First-principles data

| Crystal | Symmetry | Method | Theoretical bandgap [eV] |
|---|---|---|---|
| KSn2MoF8 | P-1 | HSE06 hybrid DFT | 3.4 |
| Fe3CrAs4 | Pm | r2SCAN meta-GGA | 0.0 |